Simulation summary

| compound | symmetry | method | result |
|---|---|---|---|
| monoclinic Bi2F4O | C2/c | strained cells' stresses (r2SCAN) | longitudinal modulus, as AMSET was given it 94 GPa |
| monoclinic CuSe3TiTl | P21/m | r2SCAN | r2SCAN gap without the coupling 0.35 eV |
| trigonal F8KTl3Zn2 | P-3m1 | r2SCAN + SOC | r2SCAN gap with the coupling 4.19 eV |
| monoclinic Mg13N6O12Ti5 | C2/m | r2SCAN | width of the clear window above the lowest plasmon 0.83 eV; width of the hyperbolic range of photon energy 1.13 eV; chroma C* 25; lightness L* 50; redness a* -5; yellowness b* 25 |